DFT results

Mg4Se7O (R3) by DFT (PBEsol) → unit-cell volume (hexagonal axes, 36 atoms) 738.4 Å³
tetragonal Hf3 Pd1 Ru2 (P4/mmm, tetragonal) by SevenNet-l3i5 (machine-learned potential) → unit cell volume 106.1 Å³, number of formula units Z 1
Zr2Fe3Ni (Pmma) by DFT (r2SCAN) → unit-cell volume 176.4 Å³, number of formula units Z 2
triclinic Hf7 S12 (P-1, triclinic) by DFT (r2SCAN) → volume of the conventional unit cell (Z = 2) 809.8 Å³, volume per atom 21.31 Å³
tetragonal As1 La1 P1 Ru2 (I4mm, tetragonal) by SevenNet-0 (machine-learned potential) → unit-cell volume (Z = 2) 187.2 Å³
trigonal In4 N1 P2 Sb1 (P3m1, trigonal) by optB88-vdW → unit-cell volume 206.0 Å³, number of formula units Z 1, volume per atom 25.75 Å³
orthorhombic Cd1 Ge1 Zn1 (Cmcm, orthorhombic) by BEEF-vdW (remark: doubtful: it relaxed to a cell whose proportions differ from the given one's by over 8%) → unit cell volume 275.5 Å³, number of formula units Z 4
Sr2CuGe (R3m) by DFT (r2SCAN) → cell volume (hexagonal axes, 12 atoms) 396.3 Å³
rhombohedral Hg1 Pb1 S2 (R3m, rhombohedral) by PBE+D3 → cell volume (hexagonal axes) 288.1 Å³, number of formula units Z 3
Sc3AlN4 (R-3m) by DFT (PBE) → unit cell volume (hexagonal axes, 24 atoms) 258.5 Å³, volume per atom 10.77 Å³
trigonal Ca6 H2 I1 N3 (P-3m1, trigonal) by DFT (r2SCAN) → volume of the conventional unit cell (12 atoms) 218.4 Å³
monoclinic Pb1 Se6 Sn5 (C2/m, monoclinic) by DFT (PBEsol) → volume of the conventional unit cell 637.6 Å³, number of formula units Z 2
monoclinic Ag1 Mo1 P2 S6 (P2/c, monoclinic) by r²SCAN+rVV10 → conventional cell volume 398.6 Å³, number of formula units Z 2, volume per atom 19.93 Å³
tetragonal Pd5 Sc1 Si1 (P4/mmm, tetragonal) by DFT (PBEsol) → cell volume V 106.1 Å³, number of atoms in the cell 7
orthorhombic Ge1 Sc1 Zn1 (Pnma, orthorhombic) by DFT (r2SCAN) → conventional cell volume 207.5 Å³, number of atoms in the cell 12
cubic O6 Pb1 Sr1 Ti2 (Fm-3m, cubic) by DFT-LDA → conventional cell volume (40 atoms) 465.9 Å³
tetragonal Mn4 Si2 Zr1 (P42/mnm, tetragonal) by DFT (r2SCAN) → unit cell volume 198.5 Å³, number of atoms in the cell 14, volume per atom 14.18 Å³
Sc2Mn2Fe3CoC2 (Fmmm) by DFT (r2SCAN) (remark: doubtful) → cell volume V (40 atoms) 492.4 Å³
orthorhombic La1 Ni4 Si1 (Cmmm, orthorhombic) by DFT (PBEsol) → unit cell volume (12 atoms) 166.2 Å³, volume per atom 13.85 Å³
C5H11N3S (P21/c) by r²SCAN+rVV10 → volume of the conventional unit cell 717.6 Å³, number of formula units Z 4, volume per atom 8.970 Å³
La2MnVO6 (P4/mmm) by DFT (PBE) → cell volume V (Z = 1) 118.7 Å³
tetragonal Bi3 Hf4 Sb1 Zn4 (I4mm, tetragonal) by DFT (r2SCAN) → conventional cell volume 527.2 Å³, number of atoms in the cell 24
Y2InN (C2/m) by DFT (r2SCAN) → volume of the unit cell (8 atoms) 169.1 Å³
monoclinic Sb2 Se1 Te2 (P21/m, monoclinic) by r²SCAN+rVV10 → unit cell volume 320.4 Å³, number of formula units Z 2, volume per atom 32.04 Å³